{"formula": "amorphous Ge5Sb48Se47", "xc": "r²SCAN+rVV10", "remark": "a learned potential made the glass", "electronic dielectric constant": 14.3, "static dielectric constant": 31.7}
{"formula": "CaFeTi(PO4)3", "sg": "R3c, #161", "xc": "r²SCAN+U", "bulk over shear modulus": 2.25, "longitudinal sound speed [km/s]": 8.35, "transverse sound speed [km/s]": 4.41, "mean sound speed [km/s]": 4.93, "Debye temperature [K]": 628, "minimum lattice thermal conductivity [W/(m K)]": 1.7}